Calculated properties

titanium niobium boride (TiNbB4) in I-4m2, tetragonal was studied in r²SCAN, where its unit cell volume (Z = 2) equals 106.1 Å³ and its volume per atom equals 8.840 Å³. Ti4MoAl3 intermetallic in I4/mmm, tetragonal was studied in HSE, where its unit cell volume (16 atoms) equals 252.7 Å³. Within HSE12, Ca2HgNSb in P4/mmm, tetragonal is found to have a unit cell volume (Z = 1) of 108.5 Å³. Within GGA-PBEsol, Mg4TiAg5 intermetallic in P4/mmm, tetragonal is found to have a unit cell volume (Z = 1) of 174.4 Å³ and a volume per atom of 17.44 Å³. Within rev-vdW-DF2, Tl2SnAs2Se6 in P-3 is found to have a unit cell volume of 316.9 Å³, a number of formula units Z of 1 and a volume per atom of 28.81 Å³. titanium tin oxide (Ti3SnO8) in P2, monoclinic was studied in r²SCAN, where its unit cell volume equals 128.3 Å³ and its number of atoms in the cell equals 12. Within r²SCAN, WCo intermetallic in P63/mmc, hexagonal is found to have a unit cell volume (12 atoms) of 154.2 Å³. Within r²SCAN+rVV10, Ti3SeBr7 in P3m1, trigonal is found to have a unit cell volume (Z = 1) of 284.9 Å³. Within r²SCAN, Sc3RhGa2 intermetallic in P4/mmm, tetragonal is found to have a unit cell volume (Z = 1) of 107.7 Å³ and a volume per atom of 17.95 Å³. Na4BN2Cl in P4/mmm, tetragonal was studied in PET-MAD-S 1.6 (machine-learned potential), where its unit cell volume (8 atoms) equals 207.2 Å³ and its volume per atom equals 25.89 Å³. calcium uranium silicide (CaUSi4) in C2/c, monoclinic was studied in GGA-PBEsol, where its unit cell volume (48 atoms) equals 883.2 Å³. Within r²SCAN+rVV10, In3BN4 in P3m1, trigonal is found to have a unit cell volume (Z = 1) of 105.4 Å³. Heusler ScPd2Al was studied in GGA-PBE, where its unit cell volume (16 atoms) equals 260.6 Å³ and its volume per atom equals 16.29 Å³. Ba4Si2O in P21/m, monoclinic was studied in r²SCAN, where its unit cell volume equals 476.8 Å³, its number of formula units Z equals 2 and its volume per atom equals 34.06 Å³. Within r²SCAN, Li2MgGa in P-43m is found to have a unit cell volume of 271.2 Å³ and a number of atoms in the cell of 16. Within rev-vdW-DF2, WMo3S8 in P-6m2 is found to have a unit cell volume (12 atoms) of 214.6 Å³. Within PET-MAD-S 1.6 (machine-learned potential), LiAlSe2 (lithium aluminum selenide) in I4/mcm, tetragonal is found to have a unit cell volume of 343.2 Å³ and a number of atoms in the cell of 16. ZrGa3 intermetallic in Pm-3m, cubic was studied in revTPSS, where its unit cell volume (Z = 1) equals 67.08 Å³. Zn2TiO4 (zinc orthotitanate) in I-42d, tetragonal was studied in HSE, where its unit cell volume equals 354.2 Å³ and its number of atoms in the cell equals 28. Within HSE, lanthanum lutetium titanium oxide (LaLuTiO5) in Pnma, orthorhombic is found to have a unit cell volume of 449.6 Å³ and a number of atoms in the cell of 32. Ba12IrPd6 intermetallic in R-3, rhombohedral was studied in r²SCAN, where its unit cell volume (hexagonal axes) equals 2288 Å³ and its number of atoms in the cell equals 57. aluminum hafnium niobium oxide (AlHf2NbO8) in I-4m2, tetragonal was studied in HSE, where its unit cell volume (Z = 2) equals 286.3 Å³. Within r²SCAN, BeSc4SiS3 in P3m1 is found to have a unit cell volume of 151.4 Å³ and a number of atoms in the cell of 9. Within HSEsol, YNb2Al4 intermetallic in I4/mmm, tetragonal is found to have a unit cell volume (14 atoms) of 253.9 Å³ and a volume per atom of 18.14 Å³. CdTi8Sn15O32 in Cm was studied in r²SCANh, where its unit cell volume equals 1686 Å³ and its number of formula units Z equals 2. Within r²SCAN, Zr2Ti intermetallic in Cmcm, orthorhombic is found to have a unit cell volume (12 atoms) of 256.6 Å³. Within GGA-PBE, niobium vanadium cobalt antimonide (NbV2Co3Sb3) in Imm2, orthorhombic is found to have a unit cell volume (Z = 2) of 306.4 Å³. sodium indium antimonide (NaInSb4) in C2, monoclinic was studied in r²SCAN+rVV10, where its unit cell volume equals 378.7 Å³ and its number of formula units Z equals 2. Mg3Cd3S5Se in P3m1 was studied in GGA-PBE, where its unit cell volume equals 302.3 Å³, its number of formula units Z equals 1 and its volume per atom equals 25.19 Å³. Ti4SiB7 in P-3m1, trigonal was studied in r²SCAN, where its unit cell volume (24 atoms) equals 225.1 Å³ and its volume per atom equals 9.380 Å³. Within r²SCAN, Sr2Pt2SiGe5 in Amm2 is found to have a unit cell volume of 404.5 Å³ and a number of formula units Z of 2. Ca3Y3As2PS3 in Cm was studied in HISS, where its unit cell volume equals 573.6 Å³, its number of atoms in the cell equals 24 and its volume per atom equals 23.90 Å³.